hexagonal HgP2 [P6_3/mmc]
functional: DFT-PBEsol
volume of the conventional unit cell (6 atoms): 124.1 Å³

spinel Cu2GeO4 [I4_1/amd]
functional: DFT-HSE06
unit-cell volume: 305.5 Å³
number of atoms in the cell: 28

monoclinic Hf2Se4Te2Ti [Cm]
functional: rVV10
cell volume V (18 atoms): 481.8 Å³

InGaPSb [P3m1]
functional: PBE+D3(BJ)
unit cell volume: 108.3 Å³
number of atoms in the cell: 4